{"formula": "In2NAs", "sg": "P-4m2, tetragonal", "xc": "TPSS", "V/N [Å3/atom]": 21.8}
{"formula": "K3LiI4", "sg": "Pm-3m, cubic", "xc": "PBEsol", "density ρ [g/cm3]": 3.304, "nearest-neighbor distance averaged over all atoms [Å]": 3.411, "unit-cell edge length a [Å]": 6.822, "average distance from K to its 6 nearest neighbors [Å]": 3.411, "average distance from Li to its 6 nearest neighbors [Å]": 3.411}
{"formula": "ZnSnS2", "sg": "Pmm2, orthorhombic", "xc": "PW91", "softest optical mode frequency at q = 0 (negative if unstable) [cm-1]": -85.15}
{"formula": "Ba4OBr6", "sg": "P63mc", "xc": "r2SCAN+rVV10", "density ρ [g/cm3]": 4.78, "decomposition energy (negative if stable) [meV per atom]": -35, "cohesive energy (E_coh) [eV/atom]": 4.55}
{"formula": "GdMgAg2", "sg": "Fm-3m, cubic", "xc": "r2SCAN+rVV10", "calculated bandgap [eV]": 0.00}
{"formula": "Ca2SeO", "sg": "P4/mmm, tetragonal", "xc": "LDA", "remark": "doubtful: the cell and its end members may not have kept one structure", "formation energy referenced to the Fm-3m phases of CaO and CaSe [meV per atom]": 438.1}
{"formula": "Ba8NiSi", "sg": "P4/nmm", "xc": "r2SCAN", "density ρ [g/cm3]": 3.69, "cohesive energy (E_coh) [eV/atom]": 2.72, "DOS(E_F) [per eV per atom]": 0.52}
{"formula": "CaCu5-type SrPt5", "xc": "r2SCAN", "density ρ [g/cm3]": 15.64, "DOS(E_F) [per eV per atom]": 0.52, "expt.": "density 16.14 g/cm³ (Cu5Ca type)"}